r²SCAN run on La2Y2GePTe2 (P2/m) finished: mean bond length at the La site for 6-fold coordination = 3.094 Å, mean bond length at the Y site for 6-fold coordination = 3.097 Å